Computed values

ordered Sr₀.₅Ca₀.₅Se [#129], bromine-for-selenium substitution (Br(Se)), Wyckoff 2c, x = 0.25, y = 0.25, z = 0.38 by r2SCAN+rVV10 with HSE06 band edges (remark: further charges may be stable) → transition level above valence band (+1/0) 2.95 eV, transition level below conduction band (+1/0) 0.04 eV
delta-Pd₂Al₃ by DFT-r2SCAN → density of states within about 0.2 eV of the Fermi level 0.213 states/eV per atom, shear modulus (Hill average) 71.89 GPa, Young's modulus (Hill average) 184.4 GPa, elastic constant C11 229.7 GPa, elastic constant C12 94.70 GPa, elastic constant C13 87.39 GPa
LaRhAu₂ [#139] by WC+SOC → density of states within about 0.2 eV of the Fermi level 0.222 states/eV per atom, mean Fermi velocity 6.056 10⁵ m/s
VCo₃Pt₁₂ [#123] by DFT-r2SCAN → electrons per atom (filled shells, V 3d) 3.7, band centre from the Fermi level (filled shells, V 3d) -2.29 eV, electrons per atom (filled shells, Co 3d) 7.5, band centre from the Fermi level (filled shells, Co 3d) -2.81 eV, electrons per atom (filled shells, Pt 5d) 9.0, band centre from the Fermi level (filled shells, Pt 5d) -3.69 eV
NaBiSn₂S₄ [#42] by DFT-r2SCAN → colour CIELAB (L*) 72, colour CIELAB (a*) 0.00, colour CIELAB (b*) -3, colour CIELAB (C*) 3
Pd6GaAl [P4/mmm] by DFT-r2SCAN → colour CIELAB (L*) 84, colour CIELAB (a*) -3, colour CIELAB (b*) 2, colour CIELAB (C*) 4
Rb4La3CeO8 [R-3m] by r2SCAN+U → energy above hull 0.0 meV/atom, density 5.43 g/cm³
Zn₆Te₅O [#157] by DFT-PBEsol → shear modulus (Hill average) 24.63 GPa, Young's modulus (Hill average) 64.74 GPa, highest zone-centre vibration of the computed cell 420.8 cm⁻¹, energy of mixing from ZnO and ZnTe in the P63mc structure 79.43 meV/atom, Poisson's ratio (Hill average) 0.314, longitudinal speed of sound in a polycrystal 3.913 km/s